First-principles data

[DFT (r2SCAN)] BaCuO7P2 (01-1) surface [P-1, triclinic], O termination above O, Ba and CuPO2, from the bulk band edges: surface ionization energy = 6.22 eV
[DFT-PBEsol] AlAs5Ga4 (010) surface [Cm, monoclinic], 8.1 Å film: surface ionization energy = 5.08 eV
[r2SCAN+rVV10] AgInTe3Zn (112) surface [Cm, monoclinic], AgInTe3Zn termination above AgInTe3Zn, from the bulk band edges: surface ionization energy = 4.81 eV
[DFT (r2SCAN)] Be2SnGeP4 [I-4], (110) surface, ending in P over BeSn, from the bulk band edges: surface ionization energy = 5.34 eV
[r2SCAN+U] BaCuKO3 (111) surface [Pbca, orthorhombic]: surface ionization energy = 3.17 eV
[DFT (r2SCAN)] O10Sc2Se2Te (001) surface [P2_1/c, monoclinic], O termination above O, Se and Te, from the bulk band edges: surface ionization energy = 7.86 eV
[hybrid DFT (HSE06)] Cd2Hg2Te5Zn (100) surface [I-4m2, tetragonal], Cd2Hg2Te5Zn termination above Cd2Hg2Te5Zn, from the bulk band edges: surface ionization energy = 5.43 eV
[r2SCAN+rVV10] selenium monosulfide (001) surface [P1, triclinic], half a layer of Se termination above S, S, Se and S, from the bulk band edges: surface ionization energy = 5.32 eV
[hybrid DFT (HSE06)] BaO5Y2Zn (100) surface [Pnma, orthorhombic], 2 O termination above Y, from the bulk band edges: surface ionization energy = 5.08 eV
[hybrid DFT (HSE06)] KCdZn2(BO3)2F [P-31c], (10-10) surface, ending in Zn2F (out of Zn2B2O2F) over 2 O, B2O2 (out of Zn2B2O2F) and 2 O, from the bulk band edges: surface ionization energy = 7.20 eV
[DFT (r2SCAN)] AlGa3P4 (110) surface [P-43m, cubic], Ga2P2 termination above GaAlP2, from the bulk band edges: surface ionization energy = 5.68 eV
[DFT (r2SCAN)] B2Ba3O12Ti3 (10-10) surface [P31m, trigonal]: surface ionization energy = 5.67 eV
[hybrid DFT (HSE06)] Ca2O12Si4Zr (001) surface [P2_1/m, monoclinic], 2 O termination above 2 Zr, from the bulk band edges: surface ionization energy = 8.43 eV
[DFT (LDA)] LiBaGaP2 [C2/m], (001) surface, 8.3 Å film: surface ionization energy = 3.36 eV
[DFT (r2SCAN)] alpha-triphosphorus pentanitride (20-1) surface [C2/c, monoclinic], half a layer of P termination above P and N, from the bulk band edges: surface ionization energy = 6.59 eV
[DFT (r2SCAN)] B18K5RbSi6 (010) surface [Cm, monoclinic]: surface ionization energy = 3.48 eV
[hybrid DFT (HSE06)] Pb2S2SnTe (10-10) surface [P-3m1, trigonal], 7.4 Å film: surface ionization energy = 5.46 eV
[r2SCAN+rVV10] CdSb2 (010) surface [Pna2_1, orthorhombic], Cd termination above Sb and Sb, from the bulk band edges: surface ionization energy = 4.40 eV
[r2SCAN+U+rVV10] C20H28CoNa2O26 [P-1], (110) surface, ending in HO3 over CH5O, from the bulk band edges: surface ionization energy = 6.17 eV
[DFT (r2SCAN)] thortveitite-type zinc pyrovanadate (110) surface: surface ionization energy = 7.68 eV
[hybrid DFT (HSE06)] O13Sr2Ti6 (001) surface [C2/m, monoclinic], Sr (out of SrTi) termination above O, from the bulk band edges: surface ionization energy = 3.08 eV
[DFT (r2SCAN)] Mn2GeS4 [Pnma], (100) surface, ending in Mn over 2 S, from the bulk band edges: surface ionization energy = 5.93 eV
[hybrid DFT (HSE06)] AsCuMg (001) surface [P4/nmm, tetragonal], Mg termination above As, from the bulk band edges: surface ionization energy = 3.32 eV
[DFT (r2SCAN)] Mg3ZnTe4 [Pmn21], (010) surface: surface ionization energy = 5.98 eV
[r2SCAN+D3(BJ)] As2GaIn4Sb3 (100) surface [I-4m2, tetragonal], 4.4 Å film: surface ionization energy = 4.85 eV
[hybrid DFT (HSE06)] MnInF3 [P-1], (010) surface, ending in 2 F over Mn, from the bulk band edges: surface ionization energy = 4.41 eV
[hybrid DFT (HSE06)] thorium germanate (001) surface [I4_1/a, tetragonal], 2 O termination above ThGe, from the bulk band edges: surface ionization energy = 8.14 eV
[DFT (r2SCAN)] Sr3CuRhO6 [C2/c], (010) surface, ending in Sr2O2 over Sr, from the bulk band edges: surface ionization energy = 2.81 eV
[optPBE-vdW] Sr4O3F2 [C2/m], (010) surface, 7.2 Å film: surface ionization energy = 3.75 eV
[hybrid DFT (HSE06)] aragonite-type barium carbonate (101) surface, 2 O termination above BaC, from the bulk band edges: surface ionization energy = 6.23 eV
[BLYP] cesium tetrafluoroarsenate(III) [C2, monoclinic], (100) facet, 19.0 Å film: surface ionization energy = 6.66 eV
[hybrid DFT (HSE06)] CsHO5Si2 (001) surface [Pnma, orthorhombic], half a layer of H termination above Cs, from the bulk band edges: surface ionization energy = 6.67 eV